DFT results

Task: estimate the r²SCAN with HSE06 band edges result for interstitial Ca in tricalcium tungstate (P21/c) (growth conditions most conducive to defect formation) (remark: further charges may be stable).
Answer: formation energy ΔEf with the Fermi level at the center of the bandgap 1.15 eV

Q: What does r²SCAN with HSE06 band edges give for interstitial N in Sr5Ti2N6 (C2/c) (growth conditions most conducive to defect formation)?
A: The formation energy ΔEf with the Fermi level at the center of the bandgap is 1.32 eV.

Task: estimate the r²SCAN with HSE06 band edges result for Mg substituting for Al in rhombohedral BiAlO3 (growth conditions most conducive to defect formation).
Answer: formation energy ΔEf with the Fermi level at the center of the bandgap -0.14 eV

Task: estimate the r²SCAN with HSE06 band edges result for As substituting for Si in Bi2Si2O7 (C2/m) (growth conditions most conducive to defect formation).
Answer: formation energy ΔEf with the Fermi level at the center of the bandgap 0.22 eV

Task: estimate the r²SCAN+rVV10 with HSE06 band edges result for N substituting for Te in MgCd4Te5 (I-4m2) (4f (0, 0.5, 0.05), growth limit minimizing the defect's ΔHf).
Answer: formation energy ΔEf with the Fermi level at the center of the bandgap 2.13 eV

Task: estimate the r²SCAN with HSE06 band edges result for H at an interstitial site in K3VO3S (P21/m) (growth conditions most conducive to defect formation).
Answer: formation energy ΔEf with the Fermi level at the center of the bandgap 1.06 eV

Q: What does r²SCAN with HSE06 band edges give for Tb substituting for Sr in Sr3(BO3)P (P63/mmc) (2b site (0, 0, 0.25), under growth conditions most favorable to the defect) (remark: further charges may be stable)?
A: The formation energy ΔEf with the Fermi level at the center of the bandgap is 0.45 eV.

Q: What does r²SCAN+rVV10 with HSE06 band edges give for Te vacancy in CaAl2Te4 (P4/nbm) (in the growth that favours it most)?
A: The formation energy ΔEf with the Fermi level at the center of the bandgap is 2.02 eV.

Q: What does r²SCAN with HSE06 band edges give for the Cd vacancy in CdGa4As4Se (R3m) (growth conditions most conducive to defect formation) (remark: further charges may be stable)?
A: The formation energy ΔEf with the Fermi level at the center of the bandgap is 0.89 eV.

Task: estimate the r²SCAN with HSE06 band edges result for Al substituting for B in beta-boron trioxide (Cmc21) (growth conditions most conducive to defect formation).
Answer: formation energy ΔEf with the Fermi level at the center of the bandgap 1.69 eV

Q: What does r²SCAN with HSE06 band edges give for a Bi antisite on the Ti site in monoclinic bismuth titanate (under growth conditions most conducive to the defect, on the 2a site at (0.83, 0.25, 0.49))?
A: The formation energy ΔEf with the Fermi level at the center of the bandgap is 1.20 eV.

Q: What does r²SCAN with HSE06 band edges give for the Os vacancy in LiMg4Os2H13 (P63/mmc) (Δμ from equilibrium with the host's decomposition products) (remark: further charges may be stable)?
A: The formation energy ΔEf with the Fermi level at the center of the bandgap is 3.48 eV.

Task: estimate the r²SCAN with HSE06 band edges result for Li substituting for Ca in dmitryivanovite (monocalcium aluminate) (Wyckoff position 4e (0.47, 0.24, 0.15), at the chemical potential limit most favorable to the defect).
Answer: formation energy ΔEf with the Fermi level at the center of the bandgap 1.01 eV

Task: estimate the r²SCAN with HSE06 band edges result for the O vacancy in tin(IV) sulfite (P21/c) (Wyckoff position 4e (0.27, 0.16, 0.21), at the chemical potential limit most favorable to the defect).
Answer: formation energy ΔEf with the Fermi level at the center of the bandgap 1.58 eV

Task: estimate the r²SCAN with HSE06 band edges result for Mg on Y's site in Y6WO12 (R-3) (in the growth that favours it most) (remark: further charges may be stable).
Answer: formation energy ΔEf with the Fermi level at the center of the bandgap 0.84 eV

Task: estimate the r²SCAN with HSE06 band edges result for O on P's site in CaP (P-62m) (site 4h at 1/3 2/3 0.2, in the growth that favours it most).
Answer: formation energy ΔEf with the Fermi level at the center of the bandgap 1.77 eV

Task: estimate the r²SCAN with HSE06 band edges result for Pr substituting for In in Cu2ZnIn2S5 (Cm) (under growth conditions most conducive to the defect, on the 2a site at (0.6, 0, 0.6)).
Answer: formation energy ΔEf with the Fermi level at the center of the bandgap 1.27 eV

Task: estimate the r²SCAN with HSE06 band edges result for Pb substituting for Bi in AgBiCr2O8 (I-4) (Δμ from equilibrium with the host's decomposition products) (remark: By its imaginary polar vibration the perfect crystal would distort at 0 K, and these numbers are for the undistorted form).
Answer: formation energy ΔEf with the Fermi level at the center of the bandgap 0.69 eV

Task: estimate the r²SCAN with HSE06 band edges result for interstitial Dy in Dy2O3 (P-3m1) (in the growth that favours it most).
Answer: formation energy ΔEf with the Fermi level at the center of the bandgap 1.46 eV

Task: estimate the r²SCAN with HSE06 band edges result for Pr substituting for Dy in Li3DySb2 (P-3m1) (growth conditions most conducive to defect formation).
Answer: formation energy ΔEf with the Fermi level at the center of the bandgap 0.07 eV

Q: What does r²SCAN with HSE06 band edges give for S on O's site in ErPO4 (I41/amd) (in the growth that favours it most) (remark: further charges may be stable)?
A: The formation energy ΔEf with the Fermi level at the center of the bandgap is 2.06 eV.

Q: What does r²SCAN with HSE06 band edges give for La substituting for Y in yttrium(III) carbonate (I213) (growth conditions most conducive to defect formation)?
A: The formation energy ΔEf with the Fermi level at the center of the bandgap is 0.13 eV.

Q: What does r²SCAN with HSE06 band edges give for interstitial H in YSc3O6 (Ia-3) (in the growth that favours it most)?
A: The formation energy ΔEf with the Fermi level at the center of the bandgap is 0.94 eV.

Task: estimate the r²SCAN+rVV10 with HSE06 band edges result for the Se vacancy in AsSe2 (C2/m) (4i site at (0.47, 0, 0.17), under the growth conditions most favorable for the defect) (remark: further charges may be stable; By its imaginary polar vibration the perfect crystal would distort at 0 K, and these numbers are for the undistorted form).
Answer: formation energy ΔEf with the Fermi level at the center of the bandgap 0.04 eV